Calculated properties

Cd3BiClI2 (space group Pm) / DFT (PBEsol) / formation enthalpy -0.49 eV per atom
CaLaIrNi (space group Amm2) / DFT (PBEsol) / formation enthalpy -0.37 eV per atom